CuTeSCl [P2₁/c, monoclinic] | r²SCAN+rVV10 | Vzz(Cu) -2.12 ×10²¹ V/m² | (Vxx − Vyy)/Vzz at the Cu site 0.62 | magnitude of e²qQ/h at the Cu site 11.3 MHz | maximum copper nuclear quadrupole resonance (NQR) frequency 6.00 MHz | Vzz(Te) -92.7 ×10²¹ V/m² | (Vxx − Vyy)/Vzz at the Te site 0.39
RaKAsS₄ [P2₁/m, monoclinic] | r²SCAN+rVV10 | Vzz(As) 3.60 ×10²¹ V/m² | (Vxx − Vyy)/Vzz at the As site 0.04 | magnitude of e²qQ/h at the As site 27.0 MHz | maximum arsenic nuclear quadrupole resonance (NQR) frequency 13.5 MHz